Crystal	Symmetry	Method	Result
RuP3	P-1	HSE	unit cell volume 240.5 Å³; number of formula units Z 4
Ti2PtLiIn2	#187	HSE	unit cell volume 103.7 Å³; number of formula units Z 1
sulvanite-type copper tantalum telluride	-	r²SCAN	unit cell volume 211.9 Å³; number of formula units Z 1
NaLa2CsTe4	P2/m	GGA-PBEsol	unit cell volume 310.1 Å³; number of formula units Z 1
Bi2Mn2O7	I-42d	r²SCAN	unit cell volume 524.9 Å³; number of atoms in the cell 44
Cu3MnCr4O12	#204	r²SCAN	unit cell volume (40 atoms) 372.0 Å³; volume per atom 9.300 Å³
LiCuTe	#216	r²SCAN	unit cell volume (12 atoms) 240.0 Å³
La4Ge2N	#11	r²SCAN	unit cell volume (Z = 2) 409.2 Å³; volume per atom 29.23 Å³
LiAlGe	#129	r²SCAN	unit cell volume (6 atoms) 109.4 Å³
Rb8SnGeS8	F-43m	GGA-PBEsol	unit cell volume 2324 Å³; number of formula units Z 4; volume per atom 32.27 Å³
NbAl2	#225	GGA-PBEsol	unit cell volume (Z = 4) 238.0 Å³
YNi2	Fd-3m	SevenNet-l3i5 (machine-learned potential)	unit cell volume (Z = 8) 370.4 Å³
Rb2TlSbF6	#146	r²SCAN	unit cell volume (hexagonal axes) 618.0 Å³; number of atoms in the cell 30
Li3Zn2Si2	#156	r²SCAN+rVV10	unit cell volume (Z = 1) 121.2 Å³
Ti3SbGa2N2	#156	MACE-MPA-0 (machine-learned potential)	unit cell volume (8 atoms) 122.1 Å³; volume per atom 15.27 Å³
IrRh2CoAl4	#166	r²SCAN	unit cell volume (hexagonal axes) 308.1 Å³; number of atoms in the cell 24; volume per atom 12.84 Å³